First-principles data

With r²SCAN+rVV10, we obtain for the 57Fe Mössbauer spectrum of C20H12FeN8Pd [P-1] an isomer shift against α-iron (Fe) of 0.24 mm/s, a quadrupole splitting (Fe) of -0.38 mm/s, a field gradient Vzz (Fe) of -2.30 ×10²¹ V/m² and a field gradient's asymmetry (Fe) of 0.18.